DFT results

At the r2SCAN meta-GGA level, trigonal Zn4TeS3 [#156] shows a cell volume (8 atoms) of 173.7 Å³. At the r2SCAN meta-GGA level, orthorhombic KFeTiS3 [#63] shows a cell volume of 492.2 Å³ and a number of atoms in the cell of 24. At the r2SCAN meta-GGA level, triclinic Cs2K2Cd3O5 [#2] shows a cell volume of 488.2 Å³, a number of formula units Z of 2 and a volume per atom of 20.34 Å³. At the HSE06 hybrid DFT level, Zn2TeS [I-42d] shows a cell volume (16 atoms) of 385.4 Å³. At the DFT (PBEsol) level, α-Sn shows a cell volume of 280.5 Å³ and a number of atoms in the cell of 8. At the DFT (PBEsol) level, tetragonal Cs3KCl2I2 [#139] shows a cell volume (16 atoms) of 754.6 Å³ and a volume per atom of 47.16 Å³. According to DFT (PBEsol), monoclinic Mn3CoPt4 [#12] (remark: not the ground state) has a cell volume of 220.1 Å³ and a number of atoms in the cell of 16. At the r2SCAN meta-GGA level, orthorhombic SmPdGa [#62] shows a cell volume (12 atoms) of 243.2 Å³. At the WC level, KAlSiO4 [I-4] shows a cell volume (Z = 2) of 217.4 Å³ and a volume per atom of 15.53 Å³. According to r2SCAN meta-GGA, CaMn2NP [Cmcm] (remark: doubtful) has a cell volume of 272.8 Å³, a number of formula units Z of 4 and a volume per atom of 13.64 Å³. According to PET-OMAD-S (machine-learned potential), rhombohedral ZnSiN2 [#166] has a cell volume (hexagonal axes, Z = 3) of 150.5 Å³. According to HSE06 hybrid DFT, brownmillerite Ca2Al2O5 has a cell volume (36 atoms) of 407.5 Å³. According to r2SCAN meta-GGA, hexagonal Ca2Ag [#189] has a cell volume (9 atoms) of 275.3 Å³. At the r2SCAN+rVV10 level, tetragonal Rb2HgPdCl6 [#139] shows a cell volume of 556.8 Å³ and a number of atoms in the cell of 20. According to PET-OMat-S (machine-learned potential), rhombohedral Li8PtO6 [#148] has a cell volume (hexagonal axes) of 390.0 Å³ and a number of formula units Z of 3. According to DFT (PBE), cubic MgSc2O4 [#227] has a cell volume (Z = 8) of 683.2 Å³. At the BEEF-vdW level, RuRh [Pmma] shows a cell volume (4 atoms) of 56.28 Å³. At the r2SCANh level, tetragonal Be2GeSiN4 [#82] shows a cell volume (16 atoms) of 139.0 Å³ and a volume per atom of 8.690 Å³. According to r2SCAN meta-GGA, orthorhombic K3CdAsSe [#26] has a cell volume (12 atoms) of 376.6 Å³. According to CHGNet 0.3.0 (machine-learned potential), orthorhombic Bi2Se2Te [#71] has a cell volume of 351.2 Å³ and a number of formula units Z of 2. At the rSCAN level, alpha-Bi shows a cell volume (hexagonal axes) of 220.6 Å³ and a number of atoms in the cell of 6. At the PBE+U level, monoclinic Li3Cr2NiO6 [#12] shows a cell volume (24 atoms) of 216.7 Å³. At the BEEF-vdW level, orthorhombic MoSiB4 [#71] shows a cell volume of 105.1 Å³ and a number of formula units Z of 2. At the r2SCAN meta-GGA level, orthorhombic Mg5In6Bi [#71] shows a cell volume of 574.8 Å³ and a number of atoms in the cell of 24.